WC-type HfS (No. 187); r²SCAN; unit cell volume (Z = 1) 34.20 Å³
ScCu₂O₄ (scandium copper oxide) (No. 88); PBEsol; unit cell volume (28 atoms) 273.1 Å³
ordered SrS₀.₅Se₀.₅ (No. 160); r²SCAN; cell volume V (hexagonal axes, 12 atoms) 353.3 Å³
AgInSeTe (No. 9); PET-MAD-S 1.6 (machine-learned potential); cell volume V (Z = 4) 493.7 Å³
Er3Pd8Sb4 (Fm-3m); r²SCAN; unit-cell volume 2264 Å³; number of atoms in the cell 120
Zn₂Sn₂AsBiSb₂ (No. 5); r2SCAN+D3(BJ)+SOC; unit cell volume 481.6 Å³; number of atoms in the cell 16
rhombohedral perovskite CsGeCl₃; r²SCAN; conventional cell volume (hexagonal axes, 15 atoms) 481.8 Å³
KBa₄BiP₂ (potassium barium bismuth phosphide) (No. 63); r2SCAN+rVV10; unit-cell volume (Z = 4) 1223 Å³
KGaAl₂SnP₄ (No. 156); r2SCAN+rVV10; unit cell volume (9 atoms) 209.3 Å³
Ta3Bi (Pm-3n); r2SCAN+rVV10; unit cell volume 151.3 Å³; number of atoms in the cell 8
CdAlGeN₃ (No. 9); HSEsol; cell volume (24 atoms) 283.9 Å³; volume per atom 11.83 Å³
SnSi₂O₆ (No. 46); rigid-ion Morse (force field); volume of the unit cell (Z = 4) 511.1 Å³
MgSnN₂ (magnesium tin nitride) (No. 122); PBEsol; conventional cell volume 223.1 Å³; number of atoms in the cell 16; volume per atom 13.95 Å³
B2 HfPt; r²SCAN; unit-cell volume 36.42 Å³; number of formula units Z 1
YHfAu4 (P4/mmm); PBEsol; unit cell volume (Z = 1) 114.0 Å³
intermetallic Hf₃Rh₄In (No. 12); PET-OMAD-S (machine-learned potential); cell volume V (16 atoms) 267.8 Å³